First-principles data

dmitryivanovite (calcium monoaluminate), Mg<sub>Al</sub>, crystallographic site 4e, x/a = 0.3, y/b = 0.1, z/c = 0.89
functional: r2SCAN with HSE06 band edges
unpaired electron count at charge +1: 0.00
unpaired electron count at charge 0: 1
unpaired electron count at charge -1: 0.00

monoclinic CuBSe<sub>2</sub> in C2/m, temperature: 300 K
functional: DFT (r2SCAN)
remark: metallic, and in good metals electrons carry most of the heat; the lattice part leaves out scattering by electrons, so may be too high
κ<sub>lat</sub>: 2.0 W/m·K
monoisotopic lattice thermal conductivity: 2.1 W/m·K
lattice thermal conductivity of a polycrystal with 100 nm grains: 1.6 W/m·K
thermal diffusivity due to phonons: 1.0 mm²/s
ρc_v: 1.89 MJ/(m³ K)

CsKGeS3 in C2/m
functional: hybrid DFT (HSE06)
computed direct gap E<sub>g</sub>^dir: 3.45 eV
computed band gap including spin-orbit coupling: 3.36 eV

Ni<sub>3</sub>Sn<sub>4</sub>(20-1) on a LuNbO<sub>4</sub>(010) substrate
functional: r2SCAN+rVV10
remark: this method failed a lab check: work of separation
separation work: 0.48 J m⁻²

BaGeO(TeO3)2 in Ama2
functional: DFT (r2SCAN)
electronic dielectric permittivity ε<sub>el</sub> (r2SCAN meta-GGA): 4.45

monoclinic calcium manganese oxide (Ca<sub>5</sub>Mn<sub>4</sub>O<sub>9</sub>) in Cm
functional: r2SCAN+U
linear pressure coefficient of E<sub>g</sub>: 20.6 meV/GPa
computed volumetric deformation potential of the energy gap: -2.71 eV
computed volume deformation potential of the minimum direct band gap: -2.77 eV
relative change in magnetic moment per unit volumetric strain, (dM/M)/(dV/V): 0.09
incompressibility K: 132 GPa

tetragonal intermetallic Sc<sub>2</sub>Co in I4/mmm
functional: DFT (r2SCAN)
relative change in magnetic moment per unit volumetric strain, (dM/M)/(dV/V): 0.76
incompressibility K: 75.4 GPa

triclinic Na<sub>2</sub>InYIBr<sub>5</sub> in P1
functional: DFT (PBEsol)
θ<sub>D</sub> from elastic constants: 119.6 K